{"compound": "β-CsBiS2", "space_group": "P21/c", "method": "r²SCAN+rVV10", "vibrational entropy S_vib at T = 50 K [J/(mol K)]": 41.2, "vibrational entropy S_vib at T = 100 K [J/(mol K)]": 84.8, "vibrational entropy S_vib at T = 200 K [J/(mol K)]": 142.4, "vibrational entropy S_vib at T = 298 K [J/(mol K)]": 179.6, "vibrational entropy S_vib at T = 600 K [J/(mol K)]": 247.6, "vibrational entropy S_vib at T = 1000 K [J/(mol K)]": 298.4}